Calculations on Ba2TaNbO6 [Fm-3m] with r2SCAN+rVV10 yield a unit cell volume of 546.0 Å³, a number of formula units Z of 4 and a volume per atom of 13.65 Å³.
Calculations on Be2(NH3)B2N2F4 [P3, #143] with r2SCAN+rVV10 yield a volume of the unit cell of 572.3 Å³ and a number of atoms in the cell of 56.
Calculations on demicheleite-(Br) (BiSBr) [Pnma] with LAK yield a cell volume V of 359.8 Å³, a number of formula units Z of 4 and a volume per atom of 29.98 Å³.
With DFT-r2SCAN, we obtain for CaMg3Bi2N6 [P1] a unit cell volume of 183.8 Å³ and a number of formula units Z of 1.
With mBEEF, we obtain for TlGaS2 [I4/mcm, #140] a conventional cell volume of 431.2 Å³ and a number of formula units Z of 4.
Calculations on CaMn2O8 [P-3m1, #164] with PET-OMat-S+D3(BJ) (machine-learned potential) yield a cell volume V of 163.4 Å³ and a number of atoms in the cell of 11.
With PET-MAD-S 1.6 (machine-learned potential), we obtain for thiogallate-type CdAl2S4 a cell volume V (Z = 2) of 318.3 Å³.
With DFT-r2SCAN, we obtain for Na3CrI6 [P-31c, #163] a conventional cell volume (Z = 2) of 733.4 Å³.
With rev-vdW-DF2, we obtain for CsAcTeSe [R3m, #160] a volume of the conventional unit cell (hexagonal axes, Z = 3) of 499.8 Å³.
Calculations on MnCo2Al [P4/mmm, #123] with MACE-MPA-0 (machine-learned potential) yield a unit cell volume of 187.2 Å³, a number of formula units Z of 4 and a volume per atom of 11.70 Å³.
Calculations on PdNiSn2 [P-3m1, #164] with optB86b-vdW yield a unit-cell volume of 74.45 Å³ and a number of formula units Z of 1.
Calculations on SnTaPt2Se8 [P2/m, #10] with rVV10 yield a volume of the unit cell (12 atoms) of 290.3 Å³.
With r2SCAN+rVV10, we obtain for MgMoO4 [C2/c, #15] a cell volume V (24 atoms) of 278.9 Å³.
With DFT-r2SCAN, we obtain for Sc2VZnN [P4/mmm, #123] a cell volume (5 atoms) of 76.84 Å³.
Calculations on Li4ZnN2 [R-3m, #166] with DFT-HSE06 yield a unit cell volume (hexagonal axes) of 214.3 Å³ and a number of formula units Z of 3.
Calculations on CaAlBr6 [Fm-3m] with PET-MAD-S 1.6 (machine-learned potential) yield a volume of the conventional unit cell (32 atoms) of 1230 Å³ and a volume per atom of 38.44 Å³.